Calculated properties

DFT-r2SCAN predicts that Pd2 Pt5 Zn1 (I4/mmm) has a unit cell volume of 238.6 Å³, a number of atoms in the cell of 16 and a volume per atom of 14.91 Å³.

DFT-r2SCAN predicts that Ac1 Al1 Pd2 (R-3m) has a volume of the unit cell (hexagonal axes) of 266.5 Å³, a number of atoms in the cell of 12 and a volume per atom of 22.21 Å³.

PET-OMat-S (machine-learned potential) gives Fe1 Ga1 In1 (Cmcm) a volume of the unit cell (12 atoms) of 213.3 Å³.

PET-OMat-S (machine-learned potential) predicts that Mo1 Ru1 (P4/mmm) has a conventional cell volume (2 atoms) of 29.62 Å³.

DFT-r2SCAN predicts that Al1 Ca3 N3 (Cmce) has a unit cell volume of 795.8 Å³ and a number of formula units Z of 8.

PET-OMat-S (machine-learned potential) gives Ge2 Ni3 Ru1 Si2 (Pm) a unit-cell volume of 106.5 Å³ and a number of formula units Z of 1.

PET-OMat-S (machine-learned potential) gives Al2 Cd1 S4 (I4/m) a unit cell volume (Z = 2) of 340.6 Å³.

r2SCAN+D4 gives Nb2OCl7 (Cm) a conventional cell volume (Z = 4) of 1045 Å³ and a volume per atom of 26.13 Å³.

PET-MAD-S 1.6 (machine-learned potential) predicts that Cu2HgTiTe4 (I-42m) has a unit cell volume (Z = 2) of 464.5 Å³ and a volume per atom of 29.03 Å³.

DFT-r2SCAN predicts that B7 Re1 Sc3 (Cmcm) has a unit cell volume (Z = 4) of 453.2 Å³.

DFT-HSE06 predicts that ordered AlSb0.6As0.4 (Cm) has a unit-cell volume of 532.5 Å³ and a number of atoms in the cell of 20.

AM05 predicts that Ni1 Ti2 V3 (R-3m) has a cell volume (hexagonal axes) of 247.7 Å³ and a number of atoms in the cell of 18.

PET-MAD-S 1.6 (machine-learned potential) gives RbO3I (R3m) a volume of the conventional unit cell (hexagonal axes, Z = 3) of 277.5 Å³.

r2SCAN+D4 gives RhTe6I3 (R-3c) a unit cell volume (hexagonal axes, 60 atoms) of 2096 Å³.

TPSS predicts that cubic BaTiO3 (Pm-3m) has a volume of the conventional unit cell of 64.77 Å³, a number of formula units Z of 1 and a volume per atom of 12.95 Å³.

rSCAN gives α-Ti (P63/mmc) a unit cell volume (2 atoms) of 34.33 Å³.